Crystal & Space group & Theory & Remark & Result & measured \\
\hline
trigonal SrInGaF6 & P312 & r2SCAN & elastically unstable & calculated density 3.91 g/cm3 & - \\
monoclinic Ce3Al & - & r2SCAN & - & calculated density 7.04 g/cm3 & Ce3Al (hexagonal, P63/mmc): density 6.342 g/cm³ (X-ray density) \\
hexagonal Sc2WRe3 & P63/mmc & r2SCAN & - & calculated density 13.20 g/cm3; decomposition energy ΔE_d (compound minus competing phases) -11 meV/atom; atomisation energy per atom 6.74 eV per atom; DOS(E_F) 0.51 per eV per atom & - \\
triclinic TaNb2Si6 & P1 & r2SCAN & - & calculated density 6.808 g/cm3; mean NN distance 2.571 angstrom; cell parameter a 4.788 angstrom; b-axis length 8.132 angstrom; c lattice constant 8.133 angstrom & - \\
orthorhombic Cs3PSe4 & Pnma & r2SCAN & - & calculated density 4.05 g/cm3; decomposition energy ΔE_d (compound minus competing phases) -45 meV/atom; atomisation energy per atom 3.04 eV per atom & - \\
amorphous Ca68Zr20B7Mg5 & - & r2SCAN & a learned potential made the glass; the alloy has partly unmixed & mass density (ρ) 2.21 g/cm3 & - \\
non-crystalline Si25.1Al8.5Mg1.8O64.7 & - & r2SCAN+rVV10 & a learned potential made the glass & mass density (ρ) 2.431 g/cm3; Young's modulus 75.695 GPa; average cation CN 4.090; avg. bond length 1.687 angstrom; ΔE_form -2.991 eV per atom & - \\
orthorhombic ZnSi2O5 & Pnnm & r2SCAN & - & calculated density 3.82 g/cm3; decomposition energy ΔE_d (compound minus competing phases) 264 meV/atom; atomisation energy per atom 5.55 eV per atom & - \\
hexagonal WMo2N6 & P63/mmc & r2SCAN & - & calculated density 8.96 g/cm3; decomposition energy ΔE_d (compound minus competing phases) 58 meV/atom; atomisation energy per atom 5.72 eV per atom & - \\
trigonal Sc2TlB3 & P-3m1 & r2SCAN & - & calculated density 6.71 g/cm3; atomisation energy per atom 5.45 eV per atom; DOS(E_F) 0.483 per eV per atom & - \\
amorphous Ta48Hf26Al15Nb11 oxide & - & r2SCAN+rVV10 & a learned potential made the glass & mass density (ρ) 7.04 g/cm3 & - \\
amorphous Si35Te65 & - & r2SCAN+rVV10 & a learned potential made the glass & mass density (ρ) 4.37 g/cm3 & - \\
non-crystalline arsenic-tellurium-selenium (37 at.% As, 40 at.% Te and 23 at.% Se) & - & r2SCAN+rVV10 & a learned potential made the glass & mass density (ρ) 5.09 g/cm3 & - \\
monoclinic Eu2Mo3O12 & - & r2SCAN & - & calculated density 5.50 g/cm3; decomposition energy ΔE_d (compound minus competing phases) -22 meV/atom; atomisation energy per atom 5.77 eV per atom & - \\
tetragonal Pb31VSe32 & I4/mmm & r2SCAN+rVV10 & - & calculated density 8.15 g/cm3; decomposition energy ΔE_d (compound minus competing phases) 15 meV/atom; atomisation energy per atom 3.60 eV per atom & - \\
a-Co4P & - & r2SCAN & a learned potential made the glass & mass density (ρ) 8.122 g/cm3; mean coordination 12.0; avg. bond length 2.483 angstrom; ΔE_form -0.0968 eV per atom & - \\
SrFeTeO6 & C2 & r2SCAN+U & - & calculated density 4.93 g/cm3; decomposition energy ΔE_d (compound minus competing phases) 17 meV/atom & - \\
KSmAg6Sc3NbO12 & P312 & r2SCAN & - & calculated density 5.78 g/cm3 & - \\
tetragonal VMnCoAl & P4mm & r2SCAN & - & calculated density 6.77 g/cm3 & - \\
non-crystalline Sn15.9Zn9.7W5.9Si3.1O65.4 & - & r2SCAN+rVV10 & a learned potential made the glass & mass density (ρ) 6.016 g/cm3; Young's modulus 86.147 GPa; average cation CN 5.091; avg. bond length 1.975 angstrom; ΔE_form -1.926 eV per atom & - \\
CaB2SiS6 & P1 & r2SCAN & - & calculated density 2.554 g/cm3; mean NN distance 2.049 angstrom; cell parameter a 5.669 angstrom; b-axis length 5.742 angstrom; c lattice constant 5.955 angstrom; mean distance between the calcium site and the 21 closest atoms 3.577 angstrom & - \\
amorphous iron-tungsten-boron (64 at.% Fe, 8 at.% W and 28 at.% B) & - & r2SCAN & a learned potential made the glass & mass density (ρ) 8.59 g/cm3 & - \\
rhombohedral Mg4TeSe2S & R3m & vdW-DF3-opt2 & - & calculated density 4.08 g/cm3; decomposition energy ΔE_d (compound minus competing phases) 48 meV/atom & - \\
orthorhombic TlAgTe & Pnma & r2SCAN+rVV10 & - & calculated density 8.79 g/cm3; decomposition energy ΔE_d (compound minus competing phases) -11 meV/atom; atomisation energy per atom 2.92 eV per atom & - \\
half-Heusler ZrPdPb & F-43m & r2SCAN & - & calculated density 10.07 g/cm3; decomposition energy ΔE_d (compound minus competing phases) -106 meV/atom; atomisation energy per atom 4.84 eV per atom & - \\
BaZnGeSe4 & Ama2 & r2SCAN & - & calculated density 4.78 g/cm3; decomposition energy ΔE_d (compound minus competing phases) -3 meV/atom; atomisation energy per atom 3.62 eV per atom & density 4.897 g/cm³ (orthorhombic, from X-ray cell) \\
hexagonal CrNbSe4 & P-6m2 & r2SCAN+rVV10 & - & calculated density 5.91 g/cm3 & - \\
monoclinic YBiHf2O8 & P2 & r2SCAN & - & calculated density 8.36 g/cm3; decomposition energy ΔE_d (compound minus competing phases) 40 meV/atom; atomisation energy per atom 6.45 eV per atom & - \\
triclinic Ag2BeSiO4 & P1 & r2SCAN & - & calculated density 5.88 g/cm3; decomposition energy ΔE_d (compound minus competing phases) 14 meV/atom; atomisation energy per atom 5.11 eV per atom & - \\
rhombohedral Tm3MgRh4 & R-3m & r2SCAN & - & calculated density 10.97 g/cm3; decomposition energy ΔE_d (compound minus competing phases) 2 meV/atom; DOS(E_F) 0.28 per eV per atom & - \\
monoclinic LaCF & C2/m & r2SCAN+rVV10 & - & calculated density 5.74 g/cm3; decomposition energy ΔE_d (compound minus competing phases) -17 meV/atom; atomisation energy per atom 6.52 eV per atom; DOS(E_F) 0.27 per eV per atom & - \\
LaIr2Ga3 & Cmcm & r2SCAN & - & calculated density 11.09 g/cm3; decomposition energy ΔE_d (compound minus competing phases) 30 meV/atom; atomisation energy per atom 5.20 eV per atom; DOS(E_F) 0.43 per eV per atom & - \\